First-principles data

Crystal, Space group, Functional, Remark, Total spin moment [μB/formula unit]
SrSc5Ru4, P4/nmm, r2SCAN, -, 0.00
CrBiMoSb3, "Pm, no. 6", PBE, another spin order may be lower, 3.14